First-principles data

At the PBE level, KFe6Au4 (Fddd) shows a volume of the unit cell of 1572 Å³, a number of atoms in the cell of 88 and a volume per atom of 17.86 Å³.
At the r2SCAN level, Al2WO6 (P-31m) shows a conventional cell volume of 83.70 Å³, a number of atoms in the cell of 9 and a volume per atom of 9.300 Å³.
According to r2SCAN, NaCaLaBr6 (P3) has a volume of the unit cell of 254.2 Å³ and a number of atoms in the cell of 9.
At the PBEsol level, La3YBi4 (Cmmm) shows a unit-cell volume (16 atoms) of 543.8 Å³.
At the r2SCAN level, NaTh2S3 (C2/m) shows a cell volume of 557.0 Å³ and a number of formula units Z of 4.
According to LDA, AuScO2 (R-3m) has a unit cell volume (hexagonal axes) of 157.4 Å³ and a number of atoms in the cell of 12.
At the HISS level, SrMg2In (F-43m) shows a unit-cell volume (16 atoms) of 436.5 Å³ and a volume per atom of 27.28 Å³.
At the r2SCAN level, Nb8Ir (I4/mmm) shows a unit cell volume (Z = 2) of 314.6 Å³.
According to PET-OMat-S (machine-learned potential), NbTiO4 (Cmmm) has a unit cell volume of 138.0 Å³ and a number of formula units Z of 2.
At the RPBE level, Ga5P2As3 (R3m) shows a volume of the unit cell (hexagonal axes) of 714.9 Å³, a number of formula units Z of 3 and a volume per atom of 23.83 Å³.
According to r2SCAN, Na2IrH2F8 (C2/m) has a volume of the unit cell (26 atoms) of 296.1 Å³.
At the PBEsol level, Sr2Ag6Al3Ga (P-6m2) shows a unit cell volume (12 atoms) of 241.6 Å³.